Computed values

We ran MACE-MPA-0 (machine-learned potential) on ZrS2 (space group Pca21, orthorhombic) and found that its volume of the conventional unit cell (Z = 4) is 242.1 Å³ and its volume per atom is 20.17 Å³.

We ran HSE06 on LiAg3Ir4(SO4)8 (space group C2/m, monoclinic) and found that its unit-cell volume is 1246 Å³ and its number of atoms in the cell is 96.

When LiAuB2C2 (space group P-3m1, trigonal) is calculated with rev-vdW-DF2, the conventional cell volume is 62.53 Å³ and the number of atoms in the cell is 6.

When SrPd4Ag (space group F-43m) is calculated with PET-OMAD-S (machine-learned potential), the cell volume is 428.3 Å³ and the number of atoms in the cell is 24.

When CoIrGe2 (space group Pmn21, orthorhombic) is calculated with PET-MAD-S 1.6 (machine-learned potential), the cell volume V is 115.6 Å³ and the number of atoms in the cell is 8.

When NbMoS4 (space group P2/m, monoclinic) is calculated with rev-vdW-DF2, the cell volume V is 111.5 Å³, the number of formula units Z is 1 and the volume per atom is 18.58 Å³.

We ran WC on Cu4Zr2Se3S3 (space group Cm, monoclinic) and found that its unit cell volume is 465.6 Å³, its number of formula units Z is 2 and its volume per atom is 19.40 Å³.

When SnSi7 (space group Pm) is calculated with PBEsol, the conventional cell volume is 172.2 Å³ and the number of atoms in the cell is 8.